Simulation summary

At the G0W0 from PBEsol level, rhombohedral Ag3Au2In (R32, rhombohedral) (start: PBEsol) shows a lifetime of electrons at 2 eV by G0W0 from PBEsol of 13.6 fs, an inelastic mean free path of electrons at 2 eV by G0W0 from PBEsol of 15.0 nm, a lifetime of holes at 2 eV by G0W0 from PBEsol of 16.4 fs, an inelastic mean free path of holes at 2 eV by G0W0 from PBEsol of 13.7 nm and an inelastic mean free path of electrons at 5 eV by G0W0 from PBEsol of 4.1 nm.